Simulation summary

GFN1-xTB (tight binding) gives face-centered cubic Pt a unit-cell volume (4 atoms) of 69.14 Å³ and a volume per atom of 17.28 Å³.
r²SCAN gives Co2NiGa (P4/mmm) a cell volume V (4 atoms) of 45.49 Å³.
r²SCAN predicts that Cu₃AgPb₂Te₆ (P1) has a unit-cell volume of 371.3 Å³ and a number of formula units Z of 1.
GGA-PBE gives CsCl-type RuSi (Pm-3m) a unit cell volume (Z = 1) of 25.28 Å³.
r²SCAN+D3(BJ) gives InHBrI (R3m) (remark: doubtful: it relaxed to a cell whose proportions differ from the given one's by over 8%) a unit cell volume (hexagonal axes) of 278.6 Å³ and a number of atoms in the cell of 12.
GGA-PBEsol predicts that ZrV₂CrC₄ (R3m) has a unit cell volume (hexagonal axes) of 229.2 Å³ and a number of formula units Z of 3.
r²SCAN predicts that Cs2Rh2NiS4 (Cmme) has a unit cell volume of 913.1 Å³, a number of formula units Z of 4 and a volume per atom of 25.36 Å³.
r²SCAN gives CuHf (Pm-3m) a unit cell volume of 33.14 Å³ and a number of formula units Z of 1.